Computed values

We ran r²SCAN+rVV10 on the (201) orthorhombic Bi1 S3 Sb1 surface [Pnma] (top layer S, then Bi, from the bulk band edges) and found that its surface ionization energy is 5.7 eV.
We ran r²SCAN+U on the (110) surface of CoF2 [Fm-3m] (ending in CoF2 over CoF2, from the bulk band edges) and found that its surface ionization energy is 7.0 eV.